Within r2SCAN meta-GGA, PtAlO2 (space group R-3m) is found to have a G-modulus of 123 GPa, a modulus of elasticity of 315 GPa, a Poisson ratio of 0.28, a theoretical density of 10.2 g/cm3, a bulk modulus of 233 GPa and an A^U of 1.4.

Within r2SCAN meta-GGA, KCa7Si3O12F3 (space group P31c) is found to have an electron band mass of 0.61 m₀.

Within r2SCAN meta-GGA, Zr6TaZn5 (space group Immm) is found to have a ΔE_f of -0.22 eV per atom.

SrBi(BF4)F6 (space group P2_1/c) was studied in r2SCAN meta-GGA, where its E_above_hull equals 0.0 meV/atom, its cohesive energy equals 4.39 eV per atom, its theoretical density equals 4.24 g/cm3 and its SOC-corrected formation energy equals -2.881 eV per atom.

Within r2SCAN with spin–orbit coupling, conduction electrons in Ca2BN2Cl (space group Pnma) is found to have a highest power factor normalised by the relaxation time at 300 K with a Seebeck coefficient of magnitude no less than 100 microvolts per K of 2.8 ×10¹⁰ W/(m K² s) and a highest power factor normalised by the relaxation time at 600 K with a Seebeck coefficient of magnitude no less than 100 microvolts per K of 8.5 ×10¹⁰ W/(m K² s).

Sr3Pt4In4 (space group Immm) was studied in r2SCAN meta-GGA, where its imaginary dielectric function ε_2 (interband only) at 3 eV equals 10 and its imaginary dielectric function ε_2 (interband only) at 5 eV equals 4.1.

YPt4Cu (space group F-43m) was studied in r2SCAN meta-GGA, where its imaginary dielectric function ε_2 (interband only) at 3 eV equals 12 and its imaginary dielectric function ε_2 (interband only) at 5 eV equals 9.4.

Within r2SCAN+rVV10, Fr2PCl7 (space group Fm-3m) is found to have a mean Bader charge on francium atoms of 0.90 e, a mean Bader charge on phosphorus atoms of 1.80 e and a mean Bader charge on chlorine atoms of -0.52 e.